Simulation summary

[r2SCAN] Ba2LaTaO6 in R-3: cell volume per atom = 16.2 Å³ per atom
[HSE06] Tl2MnSiTe4 in I-42m: electron effective mass m* = 0.39 m_e
[r2SCAN+rVV10] CsGeTaSe5 in P-1: E_hull = 0.0 meV per atom, cohesive energy Ec = 4.19 eV atom⁻¹, ρ_calc = 5.61 g cm⁻³, formation energy per atom including spin-orbit coupling = -0.857 eV atom⁻¹
[r2SCAN] ScTi5N4 in C2/m: ⟨q_Bader⟩(Sc) = 1.72 e, ⟨q_Bader⟩(Ti) = 1.19 e, ⟨q_Bader⟩(N) = -1.92 e
[PET-OMat-S (machine-learned potential)] Zn2Ge2PAs3 in Amm2: cell volume per atom = 23.0 Å³ per atom
[r2SCAN+rVV10] K2HfBr2Cl4 in C2/m: bulk modulus = 16 GPa
[r2SCAN+rVV10] Ba14Cu2In4N7 in P2/m: net magnetic moment μ = 0.00 μ_B/atom
[r2SCAN+rVV10] C6H16Cl2P2Sn in P-1: Sn 5s orbital occupancy per atom = 1.8, barycentre of the filled part of the Sn 5s band referenced to the valence band edge Ev = -4.40 eV, Sn 5p orbital occupancy per atom = 1.8, C 2p orbital occupancy per atom = 3.5, P 3p orbital occupancy per atom = 2.9, H 1s orbital occupancy per atom = 0.6